Simulation summary

Formula & Space group & System & Theory & Remark & Highest optical phonon frequency at Γ [cm-1] \\
\hline
Sc$_2$TiMnAu$_8$ & I4/mmm & - & PBEsol & without LO-TO splitting & 256 \\
La$_3$ZnIn$_2$ & P4/mmm & +1.5% (001) biaxial strain & PBEsol & without LO-TO splitting & 116 \\
ZnIn$_2$SnN$_4$ & I$\bar{4}$ & - & PBEsol & without LO-TO splitting & 606 \\
Pb$_2$CdSnSe$_4$ & R3m & - & r2SCAN & without LO-TO splitting & 160 \\
LaPtGe3 & I4mm & - & PBEsol & without LO-TO splitting & 238 \\
Tl$_2$HgSiSe$_4$ & I$\bar{4}$2m & +3% (100) biaxial strain & r2SCAN & without LO-TO splitting & 393 \\
La$_3$YO & Pm$\bar{3}$m & pressurized to 1 GPa & PBEsol & without LO-TO splitting & 305 \\
RbAu$_3$S$_2$ & P$\bar{3}$m1 & - & r2SCAN & without LO-TO splitting & 336 \\
LaH$_2$Br & R$\bar{3}$m & - & LDA & without LO-TO splitting & 1137 \\
hexagonal FeTe & P63/mmc & - & r2SCAN & doubtful; without LO-TO splitting & 176 \\
Bi$_4$Se$_2$S & R$\bar{3}$m & pressurized to 1.5 GPa & rVV10 & without LO-TO splitting & 204 \\
CaFeSi$_2$O$_6$ hedenbergite & - & - & r2SCAN+U & without LO-TO splitting & 1055 \\
Zn4SSeTe2 & R3m & - & Stillinger-Weber (force field) & without LO-TO splitting & 414 \\
HfSn$_2$GeO$_8$ & Cmm2 & - & r2SCAN & without LO-TO splitting & 796 \\
Ca2NH & P-3m1 & - & HISS+SOC & without LO-TO splitting & 804 \\
CoPdF6 & R-3 & - & r2SCAN+U & without LO-TO splitting & 571 \\